When tetragonal GaCo2Nb (No. 139) is calculated with HSE (remark: another spin order may be lower), the net magnetic moment is 2.19 μB/formula unit. We ran r²SCAN on tetragonal Ga8In2Co9 (No. 139) and found that its net magnetic moment is 0.35 μB/formula unit. When monoclinic Zr4Sr3BaO12 (No. 6) is calculated with r²SCAN, the net magnetic moment is 0.00 μB/formula unit. When orthorhombic CuYb2Li7N4 (No. 44) is calculated with r²SCAN, the net magnetic moment is 0.19 μB/formula unit. We ran r²SCAN on monoclinic Re2KCs3O8 (No. 12) and found that its net magnetic moment is 0.00 μB/formula unit. We ran GGA-PBE on orthorhombic SrLi2Ge (No. 59) and found that its net magnetic moment is 0.00 μB/formula unit. When PrRuSi (Pnma) is calculated with r²SCAN (remark: 4f moments left out), the net magnetic moment is 0.00 μB/formula unit. When monoclinic Zr4Y2O11 (No. 8) is calculated with r²SCAN, the net magnetic moment is 0.00 μB/formula unit. We ran HSE on tetragonal CoLiRbSe2 (No. 119) (remark: not the ground state) and found that its net magnetic moment is 3.00 μB/formula unit. When monoclinic Bi7O5F11 (No. 5) is calculated with r²SCAN+rVV10, the net magnetic moment is 0.00 μB/formula unit. We ran r²SCAN+rVV10 on Fe7Ru (Fm-3m) (remark: another spin order may be lower) and found that its net magnetic moment is 21.25 μB/formula unit. We ran r²SCAN+U on rhombohedral WNi3O6 (No. 148) and found that its net magnetic moment is 0.00 μB/formula unit. We ran r²SCAN on monoclinic MnKCsSe4 (No. 9) and found that its net magnetic moment is 0.00 μB/formula unit. When cubic Au3Nd3Sb4 (No. 220) is calculated with r²SCAN (remark: 4f moments left out), the net magnetic moment is 0.00 μB/formula unit. We ran r²SCAN on GdLuY2RuBr5 (P1) (remark: the magnetic order is undecided) and found that its net magnetic moment is 0.00 μB/formula unit. We ran optPBE-vdW on monoclinic V2MnS6 (No. 12) (remark: doubtful) and found that its net magnetic moment is 0.84 μB/formula unit. We ran r²SCAN on monoclinic ScYbLa2O6 (No. 14) and found that its net magnetic moment is 1.0 μB/formula unit. We ran r²SCAN on YRuGeH (P4/nmm) and found that its net magnetic moment is 0.00 μB/formula unit. When hexagonal CuNaSe (No. 186) is calculated with r²SCAN, the net magnetic moment is 0.00 μB/formula unit. We ran r²SCAN on LiZr2N3 (Immm) and found that its net magnetic moment is 0.00 μB/formula unit. We ran r²SCAN on ThCr2Si2-type Pd2SrSb2 and found that its net magnetic moment is 0.00 μB/formula unit. We ran PBEsol+SOC on tetragonal neodymium cuprate (No. 139) (remark: other calculations of this phase find no net moment) and found that its net magnetic moment is 5.53 μB/formula unit. We ran r²SCAN on rhombohedral Al5NiCo2 (No. 166) (remark: another spin order may be lower) and found that its net magnetic moment is 3.73 μB/formula unit. We ran HSE on KScV3O5 (Pm) and found that its net magnetic moment is 0.00 μB/formula unit.